1. Y<sub>7</sub>Rh<sub>5</sub>Te<sub>8</sub> in Amm2: hybrid DFT (HSE06) computed energy band gap 0.76 eV
2. LaIr<sub>2</sub>Si<sub>2</sub> in I4/mmm: linear response in PBEsol total EPC strength 0.35
3. CuInSi<sub>2</sub>As<sub>4</sub> in I-4: r²SCAN+rVV10 frequency of the softest optical mode at the Brillouin-zone center 69 cm^-1, highest optical phonon frequency for q → 0 including the nonanalytic term 407 cm^-1
4. Tl₂PrAg₃Te₄ in Pnma, #62: hybrid DFT (HSE06) (remark: 4f levels left out) computed energy band gap 1.46 eV
5. Hf<sub>2</sub>TaTe<sub>2</sub> in I4/mmm: r²SCAN+rVV10, from the Fermi surface ⟨ω<sub>p</sub>⟩ 3.58 eV
6. K4NiO4 in I-4: DFT (r2SCAN) maximum magnetic moment on an individual atom 1.98 μB, spontaneous magnetization 0.00 T, energy by which FM order is favored over the best competing order -19 meV per magnetic atom
7. hcp Re, at 4 GPa: DFT (PBE) wavenumber of the lowest-lying optical phonon at the Brillouin zone centre (negative if imaginary) 95.82 cm^-1
8. Zr<sub>2</sub>Ni in I4/mcm, at 6 GPa: DFT (PBEsol) room-temperature resistivity 57.8 μΩ-cm
9. NbW<sub>3</sub> in Pm-3m: DFT (PBE) wavenumber of the lowest-lying optical phonon at the Brillouin zone centre (negative if imaginary) 98.41 cm^-1
10. CsCl-type LiAg, +2% biaxial strain in the (110) plane, other dimensions held: DFT (PBEsol) wavenumber of the lowest-lying optical phonon at the Brillouin zone centre (negative if imaginary) 309.9 cm^-1
11. Cd2STe in P-4m2, +0.75% biaxial strain in the (001) plane: PBE+D3(BJ) mean atomic volume 29.7 Å3/atom
12. 24R-SiC in R3m, +2% biaxial strain in the (0001) plane: DFT (PBEsol) out-of-plane strain normal to (0001) -0.404 %
13. Fe<sub>2</sub>Ti<sub>3</sub>Ta<sub>2</sub>O<sub>13</sub> in Pm: DFT (PBE) net spin moment 0.00 μ_B/atom
14. FeScO<sub>3</sub> in P6<sub>3</sub>/mmc: r²SCAN+U computed energy band gap 2.14 eV
15. Co5O8 in C2: r²SCAN+U net spin moment 0.00 μ_B/atom
16. BaCa7Br8F8 in Pmm2: DFT (r2SCAN) max. Brillouin FOM (n⁷p²/ρv) 266.7 10⁻⁹ m² s/kg, dn_avg/dP 34.83 10⁻³ per GPa, largest stress-optical coefficient 20.8 per TPa, largest longitudinal-mode acousto-optic figure of merit 72.46 10⁻¹⁵ s³/kg
17. Sr2LuUO6 in P21/c: r²SCAN+U ΔE<sub>f</sub> -3.61 eV/atom
18. FeNiB2 in Pmc21, (010) surface, 11.7 Å film: DFT (PBEsol) work function 5.17 eV
19. LiTaS3 in C2/m: DFT (r2SCAN) ΔE<sub>f</sub> -1.24 eV/atom
20. Ag2GaBSe4 in I-4: DFT (r2SCAN) electronic contribution to the dielectric constant 7.97
21. NaZr<sub>2</sub>CO<sub>2</sub> in P-3m1: phonons alone in PBEsol, at 300 K electron mean free path at 300 K 7.6 nm
22. Li<sub>2</sub>Cu<sub>2</sub>O<sub>3</sub> in P4/mmm: DFT (r2SCAN) density ρ 5.01 g/cc, decomposition energy (negative if stable) 142 meV atom⁻¹, energy of cohesion 3.97 eV/atom, density of states at the Fermi energy 0.20 per eV per atom
23. ScZnSi in P63/mmc: DFT (PBE) mean atomic volume 16.7 Å3/atom
24. GeHf<sub>5</sub>N<sub>8</sub> in F-43m: PET-OMAD-S (machine-learned potential) wavenumber of the lowest-lying optical phonon at the Brillouin zone centre (negative if imaginary) 66.88 cm^-1